compound, space group, functional, magnetic moment [μB/formula unit]
Zn2InSbO6, "R3, #146", HSE06, 0.00